Simulation summary

Calculations on the (10-10) In3CuCa3Si2 surface (space group P-62m, hexagonal) (thickness t = 18.7 Å) with r²SCAN yield a surface energy σ of 0.9 J m-2.

With r²SCAN, we obtain for Mn5Nb2Ti3 (space group R-3m, rhombohedral) a density ρ of 7.34 g/cm³, a cohesive energy E_c of 4.38 eV atom⁻¹ and a DOS(E_F) of 0.70 per eV per atom.

Calculations on a dilute Cu solute in Ti8C3N4 (space group I4/mmm) with r²SCAN yield a ΔV_rel(Cu) of 9.3 Å^3.

Calculations on SnMgNa2Br6 (space group R3, rhombohedral) with r2SCAN+rVV10 yield a hole effective mass m_h* in the (001) plane of 6.4 m_e and a c-axis hole mass m_h,c of 4.0 m_e.

With HSE06, we obtain for Ag5Si (space group P-62m, hexagonal) a theoretical E_g of 0.0 eV.

Calculations on Mn2Sr2OSe2F2 (space group I4/mmm, tetragonal) with r²SCAN yield a ΔE_hull of 0.0 meV atom⁻¹, a cohesive energy E_c of 4.77 eV atom⁻¹ and a density ρ of 5.10 g/cm³.

With r²SCAN, we obtain for BeNa2RbF6 (space group C2/c, monoclinic) a net magnetic moment μ of 0.1 μB per atom.

Calculations on Na2Er2HfS6 (space group C2/m) with r²SCAN yield an electron effective mass m_n* (density of states) of 1.5 m_e, a CB effective density of states at 300 K of 4.6e+19 per cm³, an energy of the next conduction band above the lowest one of 0.28 eV, a hole mass of 0.80 m_e, a hole DOS effective mass of 1.6 m_e and a hole effective density of states (Nv) at 300 K of 5.1e+19 per cm³.

Calculations on NpY3Na3Se8 (space group R-3m, rhombohedral) with HSE06 yield a theoretical E_g of 2.4 eV.

With r2SCAN+rVV10, we obtain for LiCaSb (space group Pnma) a shear modulus of 31 GPa and an elastic modulus (E) of 73 GPa.

Calculations on pyrochlore ytterbium titanate with rVV10 yield a net magnetic moment μ of 0.2 μB per atom.

With r2SCAN shifted to the HSE06 gap, we obtain for CsRbPuO3 (space group C2/c) a photon energy hν at the 1 per micron onset of direct absorption of 2.96 eV, a theoretical absorption onset relative to the band gap of 0.05 eV, a photon energy hν at the 10 per micron onset of direct absorption of 3.39 eV, a direct absorption coefficient at 589 nm of 0.00 per μm and an ideal solar conversion efficiency of a 0.5 micron thick PV cell without phonon-assisted absorption of 4.7 %.

With r²SCAN, we obtain for Mg2PdIn (space group P63/mmc) a main component V_zz of the EFG tensor at Mg of -0.73 ×10²¹ V/m², an asymmetry parameter η of the Mg EFG tensor of 0.00, a magnitude of C_Q(Mg) of 3.52 MHz, a highest nuclear quadrupole resonance frequency of magnesium of 1.06 MHz, a main component V_zz of the EFG tensor at Pd of 1.29 ×10²¹ V/m² and an asymmetry parameter η of the Pd EFG tensor of 0.00.

Calculations on VMo2Te6 (space group C2/m, monoclinic) with optB88-vdW yield a density of states within about 0.2 eV of the Fermi energy of 0.593 states/eV per atom, a spin polarization ratio near the Fermi energy of 29.67 % and a largest local magnetic moment (spin contribution) of 1.706 μB.

Calculations on Re3S3SeTe2 (space group Cm, monoclinic) with rVV10 yield a largest local magnetic moment (spin contribution) of 0.410 μB.

With r2SCAN+rVV10 and r2SCAN, we obtain for SnLi2Se3 (space group Cc, monoclinic) a maximum TSM electromechanical coupling k² of 2.6 %, a maximum e_31,f of a clamped film of 0.22 C/m² and a (e_31,f²/ε)_max of 0.77 GPa.